1. L11 CuPt: DFT (LDA) unit-cell volume (hexagonal axes) 78.55 Å³, number of formula units Z 3, volume per atom 13.09 Å³
2. TiPdNiSn (space group F-43m): MACE-MPA-0 (machine-learned potential) unit-cell volume (16 atoms) 250.5 Å³, volume per atom 15.66 Å³
3. Ti4TaAg3 (space group P4/mmm): DFT-PBEsol unit-cell volume (8 atoms) 132.9 Å³
4. CsNaF2 (space group P4/mmm): DFT-PBEsol unit-cell volume (4 atoms) 86.51 Å³, volume per atom 21.63 Å³
5. Zn$_4$YCa$_3$ (space group Amm2, No. 38): DFT-r2SCAN unit-cell volume 402.7 Å³, number of formula units Z 2, volume per atom 25.17 Å³
6. R8 germanium: Tersoff (force field) unit-cell volume (hexagonal axes) 502.0 Å³, number of atoms in the cell 24
7. Sn$_2$Rh$_2$YMg (space group P$\bar{3}$m1, No. 164): DFT-r2SCAN unit-cell volume (6 atoms) 120.4 Å³
8. SiBiTe$_3$ (space group R$\bar{3}$, No. 148): HSE06+D3 unit-cell volume (hexagonal axes) 1011 Å³, number of formula units Z 6, volume per atom 33.70 Å³
9. InPd$_2$Sr (space group R$\bar{3}$m, No. 166): DFT-r2SCAN unit-cell volume (hexagonal axes, 12 atoms) 289.2 Å³, volume per atom 24.10 Å³
10. GaKPH (space group P3m1, No. 156): PET-MAD-S 1.6 (machine-learned potential) unit-cell volume 79.05 Å³, number of formula units Z 1, volume per atom 19.76 Å³
11. MoLiN$_2$F$_4$ (space group I$\bar{4}$, No. 82): DFT-r2SCAN unit-cell volume 217.8 Å³, number of formula units Z 2
12. Mg31BAsSe31 (space group R3m): HSEsol unit-cell volume (hexagonal axes) 4888 Å³, number of atoms in the cell 192, volume per atom 25.46 Å³
13. cubic perovskite WLiO$_3$ (space group Pm$\bar{3}$m, No. 221): DFT-PBEsol unit-cell volume (5 atoms) 57.79 Å³, volume per atom 11.56 Å³
14. PbHgSe$_2$ (space group P3m1, No. 156): PET-MAD-S 1.6 (machine-learned potential) unit-cell volume 138.5 Å³, number of atoms in the cell 4, volume per atom 34.62 Å³
15. BaSr4O5 (space group C2/m): r²SCAN+U unit-cell volume 359.8 Å³, number of formula units Z 2
16. Sm$_3$LiSiS$_7$ (space group P6$_3$, No. 173): r²SCAN+rVV10 unit-cell volume 493.2 Å³, number of atoms in the cell 24